compound  symmetry  method  remark  result
TlMgBi  P4/nmm, tetragonal  SevenNet-0 (machine-learned potential)  doubtful: it relaxed to a cell whose proportions differ from the given one's by over 8%  volume of the unit cell (6 atoms) 193.6 Å³; volume per atom 32.26 Å³
PbSiP2  I-42d, tetragonal  DFT-r2SCAN  -  volume of the unit cell 362.8 Å³; number of atoms in the cell 16